First-principles data

| Crystal | Symmetry | Theory | Remark | Result |
|---|---|---|---|---|
| In<sub>4</sub>Eu | C2/m | DFT (r2SCAN) | - | unit cell volume 557.0 Å³; number of formula units Z 4 |
| BiSb3Se6 | R3m | DFT-LDA | - | unit cell volume (hexagonal axes) 779.7 Å³; number of atoms in the cell 30 |
| Au<sub>3</sub>FrS<sub>2</sub> | P-3m1 | LDA+SOC | - | conventional cell volume (6 atoms) 160.5 Å³ |
| Re<sub>2</sub>W<sub>3</sub>ScB<sub>4</sub> | Pmmm | DFT (r2SCAN) | - | volume of the conventional unit cell (20 atoms) 230.4 Å³ |
| MoMgCa<sub>2</sub>O<sub>6</sub> | P2<sub>1</sub>/c | r²SCANh | - | unit cell volume (20 atoms) 228.4 Å³; volume per atom 11.42 Å³ |
| As3S4Cl | Pmn21 | DFT (r2SCAN) | - | volume of the conventional unit cell 454.4 Å³; number of atoms in the cell 16 |
| Ga<sub>2</sub>Ni<sub>2</sub>CoGe | Cmmm | DFT (r2SCAN) | - | unit cell volume 165.1 Å³; number of formula units Z 2 |
| LaCuOSe | P4/nmm | DFT (PBE) | - | cell volume V 147.0 Å³; number of atoms in the cell 8 |
| LiGe | I4<sub>1</sub>/a | DFT (r2SCAN) | - | unit cell volume (32 atoms) 546.2 Å³ |
| Fe<sub>7</sub>TcP<sub>8</sub>O<sub>32</sub> | Pm | r²SCAN+U | - | volume of the conventional unit cell 553.0 Å³; number of atoms in the cell 48 |
| AlGa<sub>2</sub>In<sub>2</sub>N<sub>5</sub> | R-3m | MACE-MPA-0 (machine-learned potential) | - | cell volume V (hexagonal axes) 322.0 Å³; number of formula units Z 3 |
| Ba2YAgO4 | P4/mmm | hybrid DFT (HSE06) | - | cell volume V 160.8 Å³; number of formula units Z 1 |
| monoclinic As<sub>2</sub>Se<sub>3</sub> | P2<sub>1</sub>/c | DFT-LDA | doubtful: it relaxed to a cell whose proportions differ from the given one's by over 8% | unit cell volume (20 atoms) 459.5 Å³ |
| Sc3AuIn2 | P4/mmm | DFT (PBEsol) | - | cell volume V (Z = 1) 125.0 Å³ |
| BePbSn2Te4 | P2/m | PET-OMAD-S (machine-learned potential) | - | unit cell volume (Z = 1) 226.7 Å³; volume per atom 28.34 Å³ |
| InSb | - | DFT (PBEsol) | - | volume of the conventional unit cell (Z = 4) 274.2 Å³ |
| SrPtSb | P63/mmc | OFR2 | - | volume of the conventional unit cell (6 atoms) 158.7 Å³ |
| TaRb<sub>3</sub>O<sub>4</sub> | Pnma | DFT (r2SCAN) | - | conventional cell volume (32 atoms) 696.6 Å³ |
| CsVSSe2 | P-1 | DFT (r2SCAN) | - | unit cell volume (10 atoms) 300.3 Å³; volume per atom 30.03 Å³ |
| SnNa<sub>2</sub>SbI | R3m | HSE06+D3 | - | unit cell volume (hexagonal axes, Z = 3) 447.3 Å³; volume per atom 29.82 Å³ |
| Al<sub>3</sub>Hf<sub>4</sub>SiC<sub>7</sub> | P3m1 | DFT (r2SCAN) | - | unit cell volume 176.8 Å³; number of atoms in the cell 15 |
| Hg4Se3S | P-43m | r²SCAN+rVV10 | - | volume of the conventional unit cell 224.9 Å³; number of formula units Z 1 |
| SnTl<sub>2</sub>Te<sub>5</sub> | I4/mcm | r²SCAN+rVV10 | - | unit cell volume 1068 Å³; number of atoms in the cell 32; volume per atom 33.39 Å³ |
| Ni<sub>3</sub>Co<sub>2</sub> | Immm | PET-OMat-S (machine-learned potential) | - | unit cell volume 107.8 Å³; number of atoms in the cell 10 |
| AlInCaCl<sub>4</sub>F<sub>2</sub> | C2 | optPBE-vdW | - | cell volume V (Z = 2) 446.7 Å³; volume per atom 24.82 Å³ |
| BiTlKCs | F-43m | r²SCAN+rVV10 | - | unit cell volume (Z = 4) 608.8 Å³; volume per atom 38.05 Å³ |
| ordered WSe<sub>1.5</sub>Te<sub>0.5</sub> | P2<sub>1</sub>/m | PBE+D3(BJ) | - | unit cell volume (12 atoms) 252.9 Å³ |
| MgGe2O5 | P-1 | rigid-ion Morse (force field) | - | cell volume V 168.1 Å³; number of formula units Z 2 |
| Sm<sub>3</sub>CeRb<sub>3</sub>S<sub>8</sub> | R-3m | r²SCAN+rVV10 | - | unit-cell volume (hexagonal axes, Z = 3) 1347 Å³ |
| L12 Ir<sub>3</sub>Sc | - | MS2 | - | unit-cell volume (Z = 1) 59.22 Å³ |
| AlCuSi<sub>2</sub>P<sub>4</sub> | I-42m | HSE06+D3 | - | unit cell volume (16 atoms) 285.9 Å³ |
| SiI<sub>4</sub> | Pa-3 | DFT-LDA | - | cell volume (40 atoms) 1502 Å³ |